DFT results

| formula | space group | functional | result |
|---|---|---|---|
| Mg2Sn2P3As | C2 | DFT (LDA) | unit cell volume 404.1 Å³; number of formula units Z 2 |
| CsRbPt3S4 | Cmcm | DFT (PBEsol) | volume of the unit cell (36 atoms) 922.3 Å³ |
| In4P2NSb | Cm | DFT (r2SCAN) | unit cell volume 395.0 Å³; number of atoms in the cell 16 |
| YPS4 | I-4 | DFT (PBE) | cell volume 294.6 Å³; number of formula units Z 2 |
| SrSnN2 | I-4m2 | DFT (r2SCAN) | unit cell volume 124.2 Å³; number of atoms in the cell 8 |
| CaCo5P3 | Cmcm | DFT (r2SCAN) | cell volume V (Z = 4) 456.5 Å³ |
| Pd3CuZn2 | P4/mmm | LAK | volume of the unit cell 88.46 Å³; number of atoms in the cell 6; volume per atom 14.74 Å³ |
| SnCd3Se4 | Pmmm | DFT (r2SCAN) | unit cell volume (Z = 1) 191.9 Å³; volume per atom 23.98 Å³ |
| In6GaAs2PSb4 | Cm | DFT (r2SCAN) | conventional cell volume 862.3 Å³; number of atoms in the cell 28 |
| CaAu | Pnma | DFT (PBE) | unit cell volume 205.8 Å³; number of atoms in the cell 8 |
| ZrPd2Zn3 | P4mm | DFT (r2SCAN) | cell volume (6 atoms) 93.06 Å³ |
| Ag2MgSiTe4 | I-4 | DFT (r2SCAN) | volume of the unit cell (16 atoms) 500.3 Å³ |
| InGaTe3 | P21/m | rVV10 | cell volume (10 atoms) 347.2 Å³; volume per atom 34.72 Å³ |
| HgGa4As4Se | Cm | DFT (r2SCAN) | unit-cell volume 478.0 Å³; number of atoms in the cell 20 |
| Nb4W5Ta | P4/mmm | DFT (PBEsol) | volume of the unit cell 164.8 Å³; number of formula units Z 1; volume per atom 16.48 Å³ |
| Bi24Ga7AlO48 | Cm | r2SCANh | unit cell volume 2486 Å³; number of formula units Z 2 |
| Ir3In2Al | P4/mmm | r2SCAN+SOC | volume of the conventional unit cell 93.99 Å³; number of formula units Z 1 |
| In3Ga3Al2N8 | Cm | PET-MAD-S 1.6 (machine-learned potential) | volume of the conventional unit cell 404.0 Å³; number of formula units Z 2 |
| BaAuInAs2 | P3m1 | DFT (PBEsol) | unit cell volume 135.4 Å³; number of atoms in the cell 5 |
| CaZnTa2N2O4 | I-42m | MACE-MPA-0+D3(BJ) (machine-learned potential) | cell volume V (20 atoms) 238.6 Å³ |
| Ag7AuP8N16 | P-4 | r2SCANh | unit cell volume 351.7 Å³; number of formula units Z 1 |
| α-LaS2 | P21/c | DFT (r2SCAN) | volume of the unit cell 280.4 Å³; number of formula units Z 4 |
| AuInSiTe4 | I-4 | DFT (r2SCAN) | volume of the conventional unit cell 465.5 Å³; number of atoms in the cell 14 |
| YRu2GeC | Cmcm | DFT (PBEsol) | unit cell volume (Z = 4) 305.3 Å³; volume per atom 15.26 Å³ |
| Sn2SeTe | P-6m2 | DFT (PBE) | conventional cell volume 122.8 Å³; number of formula units Z 1 |
| Li2CaAl | Fm-3m | DFT (r2SCAN) | volume of the conventional unit cell (16 atoms) 335.8 Å³ |
| antifluorite K2Se | Fm-3m | r2SCAN+rVV10 | volume of the unit cell (12 atoms) 443.9 Å³ |
| alpha-GeS | - | DFT (PBE) | conventional cell volume (8 atoms) 176.2 Å³ |
| Ag2ClF | P4/mmm | DFT (PBEsol) | volume of the unit cell 69.50 Å³; number of formula units Z 1 |
| LuCuO2 | R-3m | DFT (LDA) | volume of the unit cell (hexagonal axes) 167.5 Å³; number of atoms in the cell 12; volume per atom 13.96 Å³ |
| Sc2PdCu2 | I4/mmm | DFT (r2SCAN) | unit cell volume 160.8 Å³; number of atoms in the cell 10 |
| In3Ga5NAs7 | P1 | PET-OMat-S (machine-learned potential) | unit cell volume (16 atoms) 355.3 Å³ |